{"formula": "In₂Al₆As₆BiSb", "sg": "Cm", "xc": "HSE06 hybrid DFT", "unit cell volume (Z = 2) [Å³]": 833.2}
{"formula": "SnGe₂HfO₈", "sg": "Cmm2", "xc": "PET-MAD-S 1.6 (machine-learned potential)", "unit cell volume [Å³]": 258.7, "number of formula units Z": 2}